DFT results

crystal; space group; functional; result
BiSiTe₃; No. 148; r²SCAN+rVV10; "conventional cell volume (hexagonal axes) 1009 Å³; number of formula units Z 6"
Ca4Al6O13; I-43m; DFT (r2SCAN); "conventional cell volume (Z = 2) 679.4 Å³; volume per atom 14.77 Å³"
BiSbSe₃; No. 160; MACE-MPA-0+D3(BJ) (machine-learned potential); "conventional cell volume (hexagonal axes) 409.3 Å³; number of atoms in the cell 15; volume per atom 27.29 Å³"
TiO2; P63/mmc; PET-OMat-S (machine-learned potential); "conventional cell volume 297.5 Å³; number of atoms in the cell 12"
zincblende BP; No. 216; hybrid DFT (HSE06); "conventional cell volume 92.64 Å³; number of formula units Z 4; volume per atom 11.58 Å³"
CuMg₂GaS₄; No. 82; DFT (r2SCAN); "conventional cell volume 329.3 Å³; number of formula units Z 2"
BaCu₂; No. 191; hybrid DFT (HSE06); conventional cell volume (3 atoms) 77.29 Å³
GaB₂Sb₃; No. 44; PET-MAD-S 1.6 (machine-learned potential); "conventional cell volume 253.7 Å³; number of atoms in the cell 12"
SiC; No. 8; PET-OMat-S (machine-learned potential); conventional cell volume (Z = 6) 128.4 Å³
LiZn2GaPb; I-4m2; HISS; conventional cell volume (Z = 2) 214.5 Å³
fcc Zr; -; ADP (force field); conventional cell volume (4 atoms) 93.54 Å³
CaLaRh2; Fm-3m; HSE12s+SOC; "conventional cell volume 340.2 Å³; number of formula units Z 4; volume per atom 21.26 Å³"